DFT results

| Compound | Symmetry | System | Method | Remark | Result |
|---|---|---|---|---|---|
| Cd2Zn2TeSe3 | C2 | neutral vacant zinc site (Va_Zn), Zn-rich | r2SCAN+rVV10 | - | formation energy 3.3 eV |
| strontium indium sulfide | Fddd | sulfur on the indium site (S_In), site 32h at 0.09 0 0.95 | r2SCAN+rVV10 with HSE06 band edges | - | emission width at 300 K (electron capture at charge 0) 0.44 eV |
| BiCu3O4 | Pm-3n | - | r2SCAN+U | - | unscreened plasma energy of free electrons 1.94 eV; lowest plasmon 1.10 eV; width of clear window above plasmon 0.00 eV; sunlight absorbed by an opaque piece 75 %; daylight through a 10 nm film 79 %; mean interband ε2 from 800 to 2500 nm 3.1 |
| BaCaCdS3 | Cmcm | - | r2SCAN | - | hole mass (harmonic mean over directions) 0.704 m_e; highest zone-centre vibration of the computed cell 307.8 cm⁻¹ |
| Na3SeO4F | I4/mcm | - | WC | - | mean electron effective mass 0.58 electron masses |
| IrCuZn2 | Cmmm | - | r2SCAN | - | absorption of a small sphere in water (400 to 700 nm) 20 μm²/μm³; absorption of a small sphere in water (700 to 1350 nm) 5.7 μm²/μm³ |
| CrMnFe2 | F-43m | - | r2SCAN | metallic, and in good metals electrons carry most of the heat | bulk over shear modulus 1.53; longitudinal sound speed 5.50 km/s; transverse sound speed 3.25 km/s; mean sound speed 3.60 km/s; Debye temperature 463 K; minimum lattice thermal conductivity 1.2 W/(m K) |
| NiMo2O7 | C2 | - | r2SCAN+U+rVV10 | - | density 4.71 g/cm³; energy above competing phases 112 meV/atom |
| Ta5W4Sb3 | P4_2/mmc | - | r2SCAN+rVV10 | - | shear modulus 114 GPa; Young's modulus 295 GPa |
| Ba5LaSi6 | Pnma | - | r2SCAN | - | shear modulus 22.8 GPa; Young's modulus 56.2 GPa; Poisson ratio 0.23; density 4.31 g/cm³; hydrostatic bulk modulus 34.6 GPa; universal anisotropy index 0.12 |
| TaNbNi2Si2 | Pmn2_1 | at 12 GPa | r2SCAN+SOC | - | density of states within about 0.4 eV of the Fermi level 0.538 states/eV per atom |
| Ag2SbBS4 | Pmn2_1 | - | r2SCAN | - | largest longitudinal e 0.88 C/m²; largest longitudinal d 18.7 pC/N; largest shear d 45.9 pC/N; size of hydrostatic d 0.7 pC/N; largest longitudinal g 164 mV m/N; largest thickness coupling k2 2.5 % |